At the r²SCAN level, tetragonal Rh3Ge (I4/mcm) shows a worst-axis ρ_0λ of 16.8 ×10⁻¹⁶ Ω m².
At the r2SCAN+D3 level, monoclinic CaV2O6 (C2/m) shows a formation energy per atom of -2.8 eV atom⁻¹. In experiments on it, the formation enthalpy is -2335.5 kJ/mol, or -2.6895 eV/atom (298 K).
At the GGA-PBEsol level, Ba2SH2 (I4/mmm) shows an average volume per atom of 22 Å³ per atom.
According to r²SCAN, GdAl3(BO3)4 (R32) has a total magnetic moment per atom of 0.3 μB per atom.
According to HSE, the (100) surface of CsTi2Cl7 (P21/m) (ending in Cs over Cl, from the bulk band edges) has a surface ionization potential of 6.0 eV.
According to r²SCAN, orthorhombic Y3Pt5 (Cmmm) has an absorptive part of the interband relative permittivity at 0.5 eV of 55, an absorptive part of the interband relative permittivity at 0.75 eV of 46, an absorptive part of the interband relative permittivity at 1 eV of 38, an absorptive part of the interband relative permittivity at 1.25 eV of 31, an absorptive part of the interband relative permittivity at 1.5 eV of 28 and an absorptive part of the interband relative permittivity at 2 eV of 18.
At the r²SCAN level, tetragonal DyAu2Si2 (I4/mmm) shows an elastic stiffness constant C11 of 190 GPa, an elastic stiffness constant C12 of 72.8 GPa, an elastic stiffness constant C13 of 111 GPa, an elastic stiffness constant C33 of 205 GPa, an elastic stiffness constant C44 of 65.5 GPa and an elastic stiffness constant C66 of 29.5 GPa.
At the an optimally tuned hybrid (PBE-based, with a spin-orbit correction) level, hexagonal Ca(SH)Br (P63mc) shows a calculated lowest direct band gap minus fundamental band gap from the optimally tuned hybrid of 0.00 eV.
According to r²SCAN, a Ga-for-Sn substitution (Ga_Sn) in orthorhombic BaCu2SnSe4 (Ama2) (1 of 4 replaced) has a calculated largest energy gap near the Fermi level of 0.912 eV and a calculated E_gap (HOMO-LUMO) of 0.000 eV. Experimentally, undoped BaCu2SnSe4 (orthorhombic, Ama2) has a band gap of 1.72 eV.
At the HSE level, monoclinic La2TaNbO8 (Cm) shows a calculated bandgap energy of 4.5 eV.
At the HSE level, the (001) surface of La2AgBiS5 (Pnma) (ending in Ag over S, from the bulk band edges) shows an E_vac − E_CBM of 3.6 eV.
According to r²SCAN, a random alloy of Lu2Ru1.5Sn0.5O7 (Fd-3m) has a calculated density of 8.64 g/cm3 and a volume in excess of the Vegard's law prediction of 0.0 %.
At the r2SCAN+rVV10 level, hexagonal Gd5Sb3 (P63/mcm) shows a worst-axis ρ_0λ of 61.3 ×10⁻¹⁶ Ω m² and a charge-current spin polarization P_j of 61 %.
At the GGA-PBEsol level, BaSrPt2Pb6 (Amm2) shows a B_0 of 58 GPa.
At the r²SCAN level, hexagonal Ni2TaGa (P63/mmc) shows an average Ni Bader charge of -0.76 e, an average Ta Bader charge of 1.38 e and an average Ga Bader charge of 0.14 e.
At the r2SCAN+rVV10 level, WN(10-10) with a LuS(100) overlayer shows an interface separation energy of 2.59 J/m2, a shortest film–substrate distance of 2.14 Å and a work function of the film minus that of the substrate of -2.73 eV.
According to r2SCAN+rVV10 with HSE06 band edges, a CaF2(110)/Ag2MoO4(110) stack has a valence band offset E_v(film) − E_v(substrate) of -2.89 eV and a conduction band offset E_c(film) − E_c(substrate) of 3.11 eV.
According to RPBE, tetragonal Zr2Ge (I4/mcm) (compare: mixture) has a volume V from the Hammer–Hansen–Nørskov functional (RPBE) of 20.55 Å³ per atom and an E_form (GGA-RPBE) of -0.717 eV atom⁻¹.
At the HSE level, tetragonal Sr8Bi5Cl (I-4) shows a calculated minimum vertical gap between the valence and conduction bands of 0.90 eV, a calculated band gap with SOC of 0.43 eV and a calculated direct gap E_g,dir with spin-orbit coupling included of 0.43 eV.
According to HSE, tetragonal KSrSb (P4/nmm) has a calculated bandgap energy of 1.9 eV.
At the PBEsol+DMFT level, TiWAl10 (P312) shows a largest long-lived d-shell local moment in the paramagnetic state of 0.407 μ_B, a largest instantaneous d-shell moment m_inst of 1.694 μ_B and a quasiparticle mass renormalization of 1.173.
According to r²SCAN, ZrCrPt14 (P4/mmm) has a N(E_F) with SOC of 1.09 per eV per atom and a cohesive energy including spin-orbit coupling of 5.42 eV atom⁻¹.
According to r²SCAN, tetragonal CoPt8 (I4/mmm) has a Pt–Pt nearest-neighbor distance of 2.70 Å and a NN Co–Pt separation of 2.73 Å.
According to r²SCAN, orthorhombic CaSc2O4 (100) (Pmmn) has a surface energy σ of 1.2 J/m2.